Calculated properties

According to r2SCAN, against HSE06's band edges, aluminum in an interstitial position (Al_i) in strontium orthogermanate (Sr2GeO4) (Pna2_1, No. 33) has a defect's donor level, below the conduction-band bottom of 1.22 eV, a defect's acceptor level, above the valence-band top of 4.25 eV and a defect's deepest level, from the nearer band edge of 2.24 eV.

At the a hydrogen-like model (on r2SCAN's band mass) level, yttrium on the calcium site (Y_Ca) in Ca4ZrN4 (P-1, No. 2) (remark: a hydrogen-like estimate) shows a defect's donor level, below the conduction-band bottom of 0.03 eV and a defect's deepest level, from the nearer band edge of 0.03 eV.

At the r2SCAN, against HSE06's band edges level, vanadium on the titanium site in LiNbO3-type zinc metatitanate shows a defect's donor level, below the conduction-band bottom of 1.98 eV, a defect's acceptor level, above the valence-band top of 3.01 eV and a defect's deepest level, from the nearer band edge of 1.98 eV.

At the r2SCAN, against HSE06's band edges level, hydrogen in an interstitial position (H_i) in CuBe2GaTe4 (I-4, No. 82) shows a defect's donor level, below the conduction-band bottom of 0.88 eV, a defect's acceptor level, above the valence-band top of 0.74 eV, a defect's deepest level, from the nearer band edge of 0.74 eV and a formation energy of interstitial H⁺ at the valence-band top of 1.41 eV.

At the r2SCAN+rVV10, against HSE06's band edges level, interstitial O in Mg2CdSeS2 (Cmc21) shows a defect's donor level, below the conduction-band bottom of 2.83 eV, a defect's acceptor level, above the valence-band top of 2.47 eV and a defect's deepest level, from the nearer band edge of 0.97 eV.

According to r2SCAN+rVV10, against HSE06's band edges, interstitial Zn in Cu2MgSnTe4 (I-42m) has a defect's donor level, below the conduction-band bottom of 0.11 eV and a defect's deepest level, from the nearer band edge of 0.35 eV.

According to r2SCAN, against HSE06's band edges, boron on the germanium site (B_Ge) in Ag2CdGeS4 (Pna2_1, No. 33) has a defect's donor level, below the conduction-band bottom of 1.55 eV, a defect's acceptor level, above the valence-band top of 0.45 eV and a defect's deepest level, from the nearer band edge of 0.45 eV.